Computed values

r2SCAN predicts that AgCuCdSiS4 [I-4, No. 82] has a mean on site force constant (Ag) of 52 N/m, a mean on site force constant (Cu) of 60 N/m, a mean on site force constant (Cd) of 83 N/m, a mean on site force constant (Si) of 276 N/m and a mean on site force constant (S) of 158 N/m.
r²SCAN+U predicts that MgFeP2O7 [P-1, No. 2] has a nearest neighbours (P–O) of 1.50 Å, a nearest neighbours (Fe–O) of 1.96 Å and a nearest neighbours (Mg–O) of 1.99 Å.
r2SCAN gives Nb4Rh5Ir [P-1, No. 2] a volume of 15.3 Å³/atom.
r2SCAN gives Y5Cu2Au3Al15 [I4mm, No. 107] a states at the Fermi level per eV per atom of its element (Y 4d) of 0.44, a states at the Fermi level per eV per atom of its element (Cu 3d) of 0.049, a states at the Fermi level per eV per atom of its element (Au 5d) of 0.046 and a states at the Fermi level per eV per atom of its element (Al 3p) of 0.17.
r²SCAN+U shifted to the HSE06 gap gives Sr4FeOsO8 [Cmmm, No. 65] a refractive index at 589 nm (along a) of 2.39, a refractive index at 589 nm (along b) of 2.19 and a refractive index at 589 nm (along c) of 2.27.
r2SCAN gives a self-trapped electron in ternary skutterudite Rh2Ge3Se3 [R-3] (remark: no self-trapped carrier was found) a trapping energy of 0.00 eV.
r²SCAN+rVV10 gives Sr2SeS [R-3m, No. 166] a vibrational free energy (50 K) of 26 meV/atom, a vibrational free energy (100 K) of 21 meV/atom, a vibrational free energy (200 K) of 0.0 meV/atom, a vibrational free energy (298 K) of -33 meV/atom, a vibrational free energy (600 K) of -178 meV/atom and a vibrational free energy (1000 K) of -430 meV/atom.
PBEsol gives Mg2Co10As3P [C2, No. 5] a formation energy of -0.21 eV/atom.
r²SCAN+U+rVV10 predicts that normal spinel dimagnesium titanate has a net magnetic moment of 0.00 μB/atom.
r2SCAN gives the (001) surface of Y4PdAu3 [Pmm2] (ending in Y over Au and Pd and, on the other side, ending in Y over Au and Au) a mean surface energy of 1.03 J/m² and a mean tensile surface stress averaged over directions of 0.8 N/m.
r2SCAN gives Zr3CoIr2ZnAl2 [Amm2, No. 38] a field gradient Vzz (Co) of 9.83 ×10²¹ V/m², a field gradient's asymmetry (Co) of 0.03, a quadrupole coupling size (Co) of 99.9 MHz, a highest NQR line (Co) of 21.4 MHz, a field gradient Vzz (Zn) of 1.59 ×10²¹ V/m² and a field gradient's asymmetry (Zn) of 0.54.
HSE06 with spin–orbit coupling predicts that holes in CdC10N2H8I2 [Cmmm] has a Seebeck coefficient at 300 K (doping 1e+18 per cm³) of 604 μV/K, a Seebeck coefficient at 300 K (doping 1e+19 per cm³) of 406 μV/K, a Seebeck coefficient at 300 K (doping 1e+20 per cm³) of 210 μV/K and a Seebeck coefficient at 300 K (doping 1e+21 per cm³) of 15 μV/K.
HSE06 predicts that a disordered solid solution of AgIn0.1Al0.9Te2 [I-42d, No. 122] has a theoretical band gap with spin-orbit coupling of 1.80 eV and a theoretical gap bowing of 0.53 eV.
r²SCAN+U predicts that Cs5NiO4 [P21/c, No. 14] has a bulk modulus of 14 GPa.
PBEsol gives Cd3ZnSe3Te [P3m1, No. 156] (remark: doubtful) a lattice thermal conductivity along the c axis at 300 K of 5.639 W/(m K).
DD-RSH-CAM predicts that an arsenic dopant on a selenium site in zirconium triselenide [P21/m, No. 11] (2e site (0.61, 0.25, 0.83)) (remark: further charges may be stable) has a transition level above valence band (+3/+1) of 0.05 eV, a transition level below conduction band (+3/+1) of 1.05 eV, a transition level above valence band (+1/0) of 0.19 eV, a transition level below conduction band (+1/0) of 0.91 eV, a transition level above valence band (0/-1) of 0.63 eV and a transition level below conduction band (0/-1) of 0.47 eV.